At the r2SCAN level, Al₅SiAs₄ [R3m] shows a cell volume V (hexagonal axes, 30 atoms) of 689.7 Å³.
According to PBEsol, ZnSiP2 [Pna21] has a cell volume V of 299.9 Å³ and a number of formula units Z of 4.
At the r2SCAN level, Ba₂IrPt₂ [Cmce] shows a cell volume V of 501.8 Å³, a number of atoms in the cell of 20 and a volume per atom of 25.09 Å³.
According to r2SCAN, LiNaMoO₄ [I4̄] has a cell volume V (Z = 2) of 223.3 Å³.